DFT results

Pnma LaFeO3(100) on R3m BaTiO3(11-20) | r2SCAN+rVV10 with HSE06 band edges | barrier height for holes going from LaFeO3 to BaTiO3: 0.80 eV | barrier height for electrons going from BaTiO3 to LaFeO3: 0.79 eV
P3121 Te(10-10) on Pnnm OsAs2(101) | r2SCAN+rVV10 with HSE06 band edges | barrier height for holes going from Te to OsAs2: 0.185 eV | barrier height for electrons going from OsAs2 to Te: -0.657 eV
cubic SnF3(100)/cubic gallium antimonide (100) | r2SCAN+rVV10 with HSE06 band edges | barrier height for holes going from SnF3 to GaSb: -3.61 eV | barrier height for electrons going from GaSb to SnF3: -0.258 eV
orthorhombic potassium triselenide (010)/cubic cesium tellurium chloride (100), fit 3 | r2SCAN+rVV10 with HSE06 band edges | barrier height for holes going from K2Se3 to Cs2TeCl6: 1.98 eV | barrier height for electrons going from Cs2TeCl6 to K2Se3: 0.278 eV
Fm-3m SrO(100) on P63mc InN(10-10) | r2SCAN+rVV10 with HSE06 band edges | barrier height for holes going from SrO to InN: -1.13 eV | barrier height for electrons going from InN to SrO: 2.96 eV
cubic antiperovskite Sr3BiN(110)/orthorhombic Sr3GeO(100) | r2SCAN+rVV10 with HSE06 band edges | barrier height for holes going from Sr3BiN to Sr3GeO: -0.152 eV | barrier height for electrons going from Sr3GeO to Sr3BiN: -0.0851 eV
antifluorite potassium telluride (111)/cubic lead sulfide (100) | r2SCAN+rVV10 with HSE06 band edges | barrier height for holes going from K2Te to PbS: -0.79 eV
antiferroelectric lead zirconate (001)/B3 beryllium telluride (110) | r2SCAN+rVV10 with HSE06 band edges | barrier height for holes going from PbZrO3 to BeTe: -1.41 eV | barrier height for electrons going from BeTe to PbZrO3: -0.26 eV
tetragonal lead titanate (210)/cubic lead sulfide (100) | r2SCAN+rVV10 with HSE06 band edges | barrier height for holes going from PbTiO3 to PbS: -1.46 eV | barrier height for electrons going from PbS to PbTiO3: 0.951 eV
hexagonal molybdenum ditelluride (0001)/B1 magnesium oxide (100) | r2SCAN+rVV10 with HSE06 band edges | barrier height for holes going from MoTe2 to MgO: 1.22 eV | barrier height for electrons going from MgO to MoTe2: -4.26 eV
Fm-3m BaSe(100) on I41/amd TbPO4(110) | r2SCAN+rVV10 with HSE06 band edges (remark: 4f levels left out) | barrier height for holes going from BaSe to TbPO4: 3.17 eV | barrier height for electrons going from TbPO4 to BaSe: -2.07 eV
cubic TbNiSb(110)/cubic aluminum phosphide (110) | r2SCAN+rVV10 with HSE06 band edges (remark: 4f levels left out) | barrier height for holes going from TbNiSb to AlP: 1.34 eV | barrier height for electrons going from AlP to TbNiSb: -0.479 eV